formula & symmetry & functional & energy above the hull (EAH) [meV atom⁻¹] & cohesive energy of the solid [eV atom⁻¹] & density of states at the Fermi level [per eV per atom] & bare electronic specific heat coefficient γ [mJ/(mol K²)] & density ρ [g/cm3] \\
\hline
NiCaGeSi & Cmcm & r2SCAN & 0.0 & 4.45 & 0.38 & 3.56 & 4.80 \\